DFT results

MoTaW2 (P4/mmm); LAK; unit cell volume (4 atoms) 67.68 Å³
tetragonal CsSc₄FePtTe₂ (P4/mmm, #123); r2SCAN; volume of the conventional unit cell (9 atoms) 245.1 Å³; volume per atom 27.23 Å³
trigonal HfSnS<sub>2</sub>Se<sub>2</sub> (P3m1); rev-vdW-DF2; cell volume V 144.7 Å³; number of atoms in the cell 6
tetragonal AgIn<sub>2</sub>AsTe<sub>2</sub> (I-4m2); PBE0; cell volume V 384.7 Å³; number of formula units Z 2
TiO<sub>2</sub>(B) (C2/m); PBE; unit cell volume (Z = 8) 291.8 Å³
tetragonal PrPd₂O₄ (praseodymium palladium oxide) (No. 88); PBEsol; unit cell volume (Z = 4) 350.0 Å³
rhombohedral HfVCSi (R3m); PBEsol; unit-cell volume (hexagonal axes) 159.2 Å³; number of formula units Z 3
Ga4AlN5 (R-3m); PBEsol; unit cell volume (hexagonal axes, 30 atoms) 275.6 Å³
tetragonal Hf<sub>3</sub>VRh<sub>4</sub> (I4/mmm); PBEsol; cell volume (Z = 2) 257.3 Å³
tetragonal ordered GaP<sub>0.25</sub>As<sub>0.5</sub>Sb<sub>0.25</sub> (P-4m2); PET-MAD-S 1.6 (machine-learned potential); unit cell volume (8 atoms) 188.4 Å³; volume per atom 23.55 Å³
La2Pd2Sb (P4/mbm); r2SCAN; volume of the unit cell 247.4 Å³; number of formula units Z 2; volume per atom 24.74 Å³
wurtzite ZnS; PBE; unit cell volume 80.81 Å³; number of formula units Z 2
tetragonal LaCo<sub>2</sub>Ge<sub>2</sub> (I4/mmm); r2SCAN; volume of the unit cell 173.4 Å³; number of atoms in the cell 10; volume per atom 17.34 Å³
Th2Mn12P7 (P-6); r2SCAN; unit cell volume 305.8 Å³; number of atoms in the cell 21; volume per atom 14.56 Å³
rhombohedral Rb<sub>2</sub>TeCl<sub>3</sub>I<sub>3</sub> (R3m); SevenNet-0 (machine-learned potential); cell volume (hexagonal axes) 1122 Å³; number of formula units Z 3
monoclinic HfSe<sub>2</sub>S (P2<sub>1</sub>/m); r2SCAN; unit cell volume 185.5 Å³; number of formula units Z 2
tetragonal DyVO<sub>4</sub> (I4<sub>1</sub>/amd); RPBE; unit-cell volume (Z = 4) 336.2 Å³
rhombohedral MgSiAs<sub>2</sub> (R-3m); PBEsol; unit-cell volume (hexagonal axes) 227.6 Å³; number of atoms in the cell 12
tetragonal MgSc<sub>4</sub>Zr (P4/mmm); PET-MAD-S 1.6 (machine-learned potential); cell volume V 146.6 Å³; number of atoms in the cell 6
orthorhombic Sr<sub>2</sub>PtGe<sub>3</sub> (Pmm2); r2SCAN; unit cell volume (Z = 1) 148.5 Å³; volume per atom 24.75 Å³
trigonal CaMg<sub>2</sub>SbAs (P3m1); r2SCAN; volume of the unit cell 129.2 Å³; number of atoms in the cell 5; volume per atom 25.85 Å³
rhombohedral YGaAl<sub>2</sub>O<sub>6</sub> (R32); PBE; volume of the unit cell (hexagonal axes) 300.3 Å³; number of formula units Z 3
orthorhombic ThBeC (Cmcm); r²SCAN+rVV10; unit cell volume 199.7 Å³; number of atoms in the cell 12
triclinic FeN<sub>4</sub> (P-1); PBEsol; conventional cell volume 36.20 Å³; number of formula units Z 1
Pt3SeS5 (Cm); rVV10; unit cell volume 352.9 Å³; number of atoms in the cell 18; volume per atom 19.60 Å³
trigonal BaOsGeO<sub>6</sub> (P312); r2SCAN; volume of the unit cell (9 atoms) 130.4 Å³
NbW2MoSi8 (Cmmm); PET-OMat-S (machine-learned potential); unit-cell volume 334.4 Å³; number of atoms in the cell 24; volume per atom 13.93 Å³
trigonal ZnNiPdF<sub>6</sub> (P-31c); r²SCAN+U; conventional cell volume (18 atoms) 217.4 Å³
scheelite-type CaMoO4 (I41/a); LDA; unit cell volume (24 atoms) 291.3 Å³
tetragonal CrPt<sub>12</sub>Zn<sub>3</sub> (P4/mmm); HSE06; unit cell volume (16 atoms) 235.6 Å³
monoclinic Nb<sub>2</sub>PbO<sub>6</sub> (C2/c); r2SCAN; unit cell volume (Z = 4) 475.6 Å³
A7 Sb; MACE-MPA-0 (machine-learned potential); cell volume (hexagonal axes) 194.2 Å³; number of atoms in the cell 6